Rb2CePmS4 in P2/m by r2SCAN+rVV10 -> local magnetic moment on Ce excluding the Pm 4f moments 0.99 μ_B